r²SCAN gives Th5AsS4 in Immm a cell volume (Z = 2) of 483.8 Å³.
r²SCAN gives Cr4ScLuSi4 in P4/mmm a cell volume (10 atoms) of 159.6 Å³.
GGA-PBEsol gives In3B2SbAs4 in Imm2 a cell volume of 453.9 Å³ and a number of atoms in the cell of 20.
GGA-PBEsol gives GdCo3B2 in P6/mmm a cell volume (6 atoms) of 63.52 Å³ and a volume per atom of 10.59 Å³.
GGA-PBEsol gives AlWNb2 in P4/mmm a cell volume (Z = 1) of 66.29 Å³.
r²SCAN gives SnIn2Ti in P2/m a cell volume of 1803 Å³ and a number of atoms in the cell of 80.
PET-OMAD-S (machine-learned potential) predicts that WHfO4 in Cmmm has a cell volume (Z = 2) of 141.8 Å³ and a volume per atom of 11.82 Å³.
r²SCAN gives TiCdAg2Se2Te2 in Fmm2 a cell volume (Z = 4) of 940.8 Å³.
SG4 predicts that NbZr2Si2 in P4/mbm has a cell volume of 173.3 Å³ and a number of formula units Z of 2.
r²SCAN gives Ag3CuV6 in Amm2 a cell volume of 286.4 Å³ and a number of atoms in the cell of 20.
r2SCANh gives BaCuScC3N6 in P6_3 a cell volume (24 atoms) of 339.4 Å³.
GGA-PBEsol gives ordered Ga0.5Al0.5P in P3m1 a cell volume of 81.18 Å³ and a number of atoms in the cell of 4.
MACE-MPA-0 (machine-learned potential) predicts that Co4La2SiGeN2 in Amm2 has a cell volume of 279.1 Å³, a number of formula units Z of 2 and a volume per atom of 13.95 Å³.
GGA-PBEsol predicts that B4SbP3 in P-43m has a cell volume of 103.8 Å³, a number of atoms in the cell of 8 and a volume per atom of 12.98 Å³.
PBE+D3(BJ) gives MoW3S2Se6 in Pm a cell volume (12 atoms) of 230.1 Å³.
GFN1-xTB (tight binding) predicts that nickel disilicide in I4/mmm (remark: doubtful: it relaxed to a cell whose proportions differ from the given one's by over 8%) has a cell volume of 91.68 Å³ and a number of atoms in the cell of 6.
r²SCAN predicts that Os2PbO6 in P-31m has a cell volume (9 atoms) of 125.6 Å³ and a volume per atom of 13.96 Å³.
r2SCAN+rVV10 gives hexagonal strontium nickelate in P6_3/mmc a cell volume of 116.8 Å³, a number of atoms in the cell of 10 and a volume per atom of 11.68 Å³.
r²SCAN predicts that Be2SrNaGe2 in P6_3/mmc has a cell volume (12 atoms) of 249.1 Å³.
r2SCAN+rVV10 gives AgCuLi4Sb2 in Pmma a cell volume of 301.9 Å³ and a number of atoms in the cell of 16.
r²SCAN gives TaNbMo6 in Amm2 a cell volume of 258.2 Å³ and a number of atoms in the cell of 16.
SevenNet-l3i5 (machine-learned potential) predicts that NbHfC2 in P-3m1 has a cell volume (4 atoms) of 50.27 Å³.
GGA-PBE predicts that W5Ge3 in P6_3/mcm has a cell volume (16 atoms) of 249.2 Å³.
r²SCAN gives Na4ZnP2 in R-3m a cell volume (hexagonal axes, 21 atoms) of 521.6 Å³ and a volume per atom of 24.84 Å³.